{"compound": "KU2Te6", "space_group": "Immm", "method": "GGA-PBEsol", "unit-cell volume (18 atoms) [Å³]": 582.1}
{"compound": "Zr2InC MAX phase", "space_group": "P6_3/mmc", "method": "B3LYP", "unit-cell volume [Å³]": 150.4, "number of atoms in the cell": 8}
{"compound": "La4O4Se2S", "space_group": "Amm2", "method": "r²SCAN+rVV10", "unit-cell volume [Å³]": 449.7, "number of formula units Z": 2, "volume per atom [Å³]": 20.44}
{"compound": "YMoSi", "space_group": "P4/nmm", "method": "SevenNet-l3i5 (machine-learned potential)", "unit-cell volume (Z = 2) [Å³]": 120.5, "volume per atom [Å³]": 20.09}
{"compound": "PbThTe", "space_group": "P4/nmm", "method": "GGA-PBEsol", "unit-cell volume (Z = 2) [Å³]": 177.9, "volume per atom [Å³]": 29.65}
{"compound": "Pd2TiIn", "space_group": "Fm-3m", "method": "GGA-PBEsol", "unit-cell volume (Z = 4) [Å³]": 257.3, "volume per atom [Å³]": 16.08}
{"compound": "ScAuSi", "space_group": "P-6m2", "method": "GGA-PBE", "unit-cell volume (Z = 2) [Å³]": 107.5}
{"compound": "hexagonal cadmium telluride", "method": "GGA-PBEsol", "unit-cell volume (Z = 2) [Å³]": 136.7}